Simulation summary

| compound | symmetry | functional | remark | result |
|---|---|---|---|---|
| SrZrO3 | Pnma | r2SCAN+rVV10 | - | total moment μ_tot 0.00 μB per formula unit |
| CsRbMnHgF₆ | P4/nmm | PBEsol | another spin order may be lower | total spin moment per formula unit 3.0 μB |
| quartz-type BAsO₄ | P3₁21 | HSE06 | - | total spin moment 0.00 μB per formula unit |
| BiMnO₃ | Cc | HSE06+D3 | - | net moment 4.0 μB/formula unit |
| Sr₃FeN₃ | P6₃/m | LDA | - | magnetic moment per formula unit 0.00 μB |
| 1T-CrTe2 | P-3m1 | HSE06 | - | magnetic moment per formula unit 2.67 μB |
| Cs₂CeCl₆ | P-3m1 | r2SCAN | - | magnetic moment 0.00 μB per formula unit |
| VReSe₄ | P-6m2 | LDA | - | total moment μ_tot 0.27 μB per formula unit |
| Rb₂K₂Au₉ | R-3m | r2SCAN | - | net magnetic moment 0.00 μB/formula unit |
| TaCo6Al5 | Cmmm | r2SCAN | other calculations of this phase find no net moment | total magnetic moment 2.71 μB/formula unit |
| Cu₂MgSiTe₄ | Pc | r2SCAN+rVV10 | - | net moment 0.00 μB/formula unit |
| AuAl | P4/nmm | r2SCAN | - | total magnetic moment 0.00 μB/formula unit |
| La₂ThB₂N₄ | Immm | r2SCAN | - | magnetic moment 0.00 μB per formula unit |
| Mg₆VO₇ | R-3 | r2SCAN+U | - | total moment μ_tot 0.00 μB per formula unit |
| double perovskite Sr₂FeWO₆ | - | r2SCAN+U | - | total spin moment 0.00 μB/formula unit |
| BiIn₄Se₃ | I4/mmm | r2SCAN+rVV10 | - | magnetic moment per formula unit 0.00 μB |
| MoIrGe | Pnma | r2SCAN | - | magnetic moment 0.00 μB per formula unit |
| Sc₂Cr₃O₁₂ | P2₁3 | r2SCAN | - | total spin moment 0.00 μB/formula unit |
| wolframite-type MgWO₄ | - | r2SCAN+rVV10 | - | magnetic moment 0.00 μB per formula unit |
| HfCo₅ | Cmmm | r2SCAN | - | magnetic moment 6.96 μB per formula unit |
| K2C6F | P-3m1 | r2SCAN | - | magnetic moment 0.00 μB per formula unit |
| Mn₃Ni₃SbAs₂ | Imm2 | r2SCAN | - | net moment 12.08 μB/formula unit |
| RaSeS | C2/m | r2SCAN+rVV10 | - | net moment 0.00 μB/formula unit |
| Ca₁₅Ge₈SiO₃₂ | P1 | r2SCAN | - | net magnetic moment 0.00 μB/formula unit |
| Na₂S₂O₃ | Pnma | r2SCAN | - | net magnetic moment 0.00 μB/formula unit |
| Mn₂Be | I4/mcm | PBEsol | - | magnetic moment per formula unit 0.00 μB |
| SrMn₃O₆ | R3 | r2SCAN | - | net moment 5.0 μB/formula unit |
| Zr2SbN | P63/mmc | r2SCAN | - | net moment per formula unit 0.00 μB |
| orthorhombic GdInO₃ | - | r2SCAN | other calculations of this phase find no net moment | net moment per formula unit 7.0 μB |
| CaLaOs₄Si₄ | P4/mmm | r2SCAN+rVV10 | - | total spin moment 0.00 μB/formula unit |
| NaAl₃P₂Se₂ | P-4m2 | r2SCAN+rVV10 | - | net magnetisation per formula unit 0.00 Bohr magnetons |
| Co₂AgCu₂ | I4mm | r2SCAN | another spin order may be lower | total moment μ_tot 3.58 μB per formula unit |